DFT results

Crystal, Symmetry, Case, Functional, Remark, Result
FeV₂W, #225, -, MACE-MPA-0 (machine-learned potential), -, lowest Γ-point phonon frequency excluding acoustic modes (imaginary reported as negative) 199.5 cm^-1
InO₁₂Sc₆Y, #148, at the lattice parameters of Sc₆YGaO₁₂, DFT-HSE06, -, lowest Γ-point phonon frequency excluding acoustic modes (imaginary reported as negative) 110.6 cm^-1
INa₂O₆Sc, #148, -, MACE-MPA-0 (machine-learned potential), -, lowest Γ-point phonon frequency excluding acoustic modes (imaginary reported as negative) 56.30 cm^-1
B₄Co₂LaRu₂Y, #21, +1.5% uniaxial strain parallel to [100], DFT-r2SCAN, -, lowest Γ-point phonon frequency excluding acoustic modes (imaginary reported as negative) 109.0 cm^-1
Ca₂F₂Te, #164, -, DFT-r2SCAN, -, lowest Γ-point phonon frequency excluding acoustic modes (imaginary reported as negative) 122.8 cm^-1; mean electronic dielectric constant ε∞ 3.864; long-wavelength refractive index n∞ averaged over polarisation directions 1.966
Ag₃Al₄Ti, #123, -, DFT-PBEsol, -, lowest Γ-point phonon frequency excluding acoustic modes (imaginary reported as negative) 45.38 cm^-1
As₄Hf₃Mg, #221, -, HISS, -, lowest Γ-point phonon frequency excluding acoustic modes (imaginary reported as negative) 50.16 cm^-1
HfSi2, P6222, -, DFT-r2SCAN, -, lowest Γ-point phonon frequency excluding acoustic modes (imaginary reported as negative) 103.6 cm^-1
TiSTe, P-3m1, -4.5% biaxial strain in the (0001) plane, DFT (LDA), -, lowest Γ-point phonon frequency excluding acoustic modes (imaginary reported as negative) 46.61 cm^-1
CoPt4Ni, P4/mmm, -, DFT-PBEsol, -, lowest Γ-point phonon frequency excluding acoustic modes (imaginary reported as negative) 68.47 cm^-1
AgKO₂Tl₂, #8, at the lattice parameters of KNaTl₂O₂, DFT-r2SCAN, -, lowest Γ-point phonon frequency excluding acoustic modes (imaginary reported as negative) 45.98 cm^-1; mean electronic dielectric constant ε∞ 6.378; long-wavelength refractive index n∞ averaged over polarisation directions 2.525
Nb5Mo, Cmmm, -3.6% uniaxial strain along [010], DFT-HSE06, "doubtful: differences from other cells or methods may come from unequal k-meshes, smearings or other settings", lowest Γ-point phonon frequency excluding acoustic modes (imaginary reported as negative) 125.8 cm^-1
Cu4SnTe4, I-42m, -, DFT-r2SCAN, -, lowest Γ-point phonon frequency excluding acoustic modes (imaginary reported as negative) 32.07 cm^-1
FeRu3Ga12, Amm2, "+3.6% biaxial strain in the (001) plane, other dimensions held", DFT-HSE06, -, lowest Γ-point phonon frequency excluding acoustic modes (imaginary reported as negative) 64.58 cm^-1
VB₂ (vanadium diboride), #166, +0.8% uniaxial strain parallel to [0001], DFT-r2SCAN, -, lowest Γ-point phonon frequency excluding acoustic modes (imaginary reported as negative) 279.7 cm^-1
Sr2AlBiO6, I4/m, -, DFT-PBEsol, -, lowest Γ-point phonon frequency excluding acoustic modes (imaginary reported as negative) -49.62 cm^-1
AlGaN₃Sc, #107, -, DFT-PBEsol, -, lowest Γ-point phonon frequency excluding acoustic modes (imaginary reported as negative) 140.6 cm^-1
CdPb₂Sn₂Te₅, #44, -, SevenNet-l3i5 (machine-learned potential), -, lowest Γ-point phonon frequency excluding acoustic modes (imaginary reported as negative) -34.34 cm^-1
Ni₂B (dinickel boride), #140, +2.4% uniaxial strain parallel to [001], DFT-r2SCAN, -, lowest Γ-point phonon frequency excluding acoustic modes (imaginary reported as negative) 135.4 cm^-1
Al₃Ga₂P₂Sb₃, #160, under 1.5 GPa pressure, PET-OMAD-S (machine-learned potential), -, lowest Γ-point phonon frequency excluding acoustic modes (imaginary reported as negative) 34.01 cm^-1
AgGeRh₂, #123, -, PET-OMat-S (machine-learned potential), -, lowest Γ-point phonon frequency excluding acoustic modes (imaginary reported as negative) 48.87 cm^-1
CdPb₂S₂Se, #8, +1% (001) biaxial strain, DFT-PBEsol, -, lowest Γ-point phonon frequency excluding acoustic modes (imaginary reported as negative) 34.99 cm^-1
HP1-silicon(IV) sulfide, -, +2.4% uniaxial strain parallel to [010], rVV10, -, lowest Γ-point phonon frequency excluding acoustic modes (imaginary reported as negative) 80.40 cm^-1
monoclinic tungsten diphosphide, -, -, PET-MAD-S 1.6 (machine-learned potential), -, lowest Γ-point phonon frequency excluding acoustic modes (imaginary reported as negative) 127.4 cm^-1
AuIn₂Ni, #164, -, DFT-HSE06, -, lowest Γ-point phonon frequency excluding acoustic modes (imaginary reported as negative) 102.7 cm^-1
Se₅Sn₇Te₂, #166, -, DFT-r2SCAN, -, lowest Γ-point phonon frequency excluding acoustic modes (imaginary reported as negative) -55.10 cm^-1
Ni₃Ru, #221, -, DFT-PBEsol, -, lowest Γ-point phonon frequency excluding acoustic modes (imaginary reported as negative) 194.9 cm^-1
CuBC₄N₄ (copper(I) tetracyanoborate), #215, -1.5% uniaxial strain parallel to [001], MACE-MPA-0 (machine-learned potential), -, lowest Γ-point phonon frequency excluding acoustic modes (imaginary reported as negative) 104.0 cm^-1
CuSi₂Zr, #129, at the lattice parameters of ZrCuGe₂, DFT-r2SCAN, -, lowest Γ-point phonon frequency excluding acoustic modes (imaginary reported as negative) 127.6 cm^-1
Ta₂Tl, #139, -, HISS, -, lowest Γ-point phonon frequency excluding acoustic modes (imaginary reported as negative) 116.0 cm^-1
Ag₂Pd₃Sn, #65, -, DFT-PBEsol, -, lowest Γ-point phonon frequency excluding acoustic modes (imaginary reported as negative) 91.68 cm^-1
Se₆Si₃Sn₂, #5, -, PET-MAD-S 1.6 (machine-learned potential), -, lowest Γ-point phonon frequency excluding acoustic modes (imaginary reported as negative) -65.86 cm^-1